Calculated properties

r²SCAN gives gamma-nitrogen a main component V_zz of the nitrogen EFG tensor of -11.27 10²¹ V/m², an EFG asymmetry parameter η at N of 0.00 and a quadrupole coupling constant (QCC) of ¹⁴N of 5.569 MHz.
r2SCAN+U shifted to the HSE06 gap gives trigonal NaCe2Br6 [P-31m] a calculated energy difference ΔE (absorption onset minus band gap) of 0.12 eV, a direct-transition absorption onset at α = 10 × 10⁴ cm⁻¹ of 0.81 eV, a direct optical absorption coefficient α at λ = 589 nm of 2.2 per μm and a photovoltaic efficiency limit of a 0.5 μm film from direct optical transitions of 14.5 %.
r2SCAN+U predicts that Sr2BiFeO6 [P21/c] has an effective electron mass at 8° to the ab-plane normal of 0.59 m_0, a m_e* at 8° from a of 0.66 m_0 and an effective electron mass in the b direction of 0.71 m_0.
vdW-DF-cx gives trigonal rubidium hexafluorozirconate [P-3m1] (remark: without LO-TO splitting) a highest optical phonon frequency at Γ of 564 1/cm.
r2SCAN+rVV10 predicts that rhombohedral Ba4NpS6 [R-3c] has an on-site magnetic moment m_Np of 2.93 μ_B.
r²SCAN predicts that rhombohedral Zn3Al2Te6 [R3] has a heat of formation of -0.56 eV/atom.
r2SCAN with HSE06 band edges gives the CdSe (10-10)/PtGe2 interface (remark: this method failed a lab check: a barrier's change between two contacts on one III–V crystal; this method failed a lab check: a barrier's change between two nitrides or other such compounds on Si or Ge) an n-type Schottky barrier of 0.0357 eV and a p-type Schottky barrier of 1.38 eV.
r²SCAN gives GeSc2S4 [C2/m] a V/N of 21.6 Å³ per atom.
r2SCAN+rVV10 predicts that rhombohedral TlCu2AsBr6 [R-3] has an electron effective mass in the ab plane of 0.47 m_0 and a m_e*[001] of 0.75 m_0.
r²SCAN predicts that tetragonal Hf2WRu5B2 [P4/mbm] has a number of 2p electrons per boron atom in filled states of 2.5 and a mean energy of the filled boron 2p states measured from the Fermi level of -4.55 eV.
GGA-PBEsol predicts that CsTmS2 [R-3m] (+1% biaxial strain in the (0001) plane) has a calculated energy band gap of 0.00 eV.
r2SCAN with HSE06 band edges gives a Mg-for-Cu substitution (Mg_{Cu}) in monoclinic LaCuTeS [P2_1/c] (in the growth limit that most favours this defect) a midgap formation energy of 0.88 eV.
r2SCAN+rVV10 gives orthorhombic BaMg2MnSe4 [Cmcm] a ΔE to next VB (same spin) of 0.14 eV.
r2SCAN+rVV10 predicts that the (211) face of orthorhombic YCrB4 [Pbam] has a work function of 4.14 eV.
r2SCAN shifted to the HSE06 gap predicts that CuAu2PS4 [P1] has a calculated energy difference ΔE (absorption onset minus band gap) of 0.61 eV, a direct-transition absorption onset at α = 10 × 10⁴ cm⁻¹ of 2.79 eV, a direct optical absorption coefficient α at λ = 589 nm of 0.00 per μm and a photovoltaic efficiency limit of a 0.5 μm film from direct optical transitions of 11.2 %.
r2SCAN+U gives tavorite lithium iron hydroxyphosphate (at a temperature of 300 K) an intragrain lattice thermal conductivity along a for a grain size of 100 nm of 4.2 W m-1 K-1, a b-axis lattice thermal conductivity of a single 100 nm grain of 4.8 W m-1 K-1 and a lattice thermal conductivity along the c axis within a single 100 nm grain of 4.1 W m-1 K-1.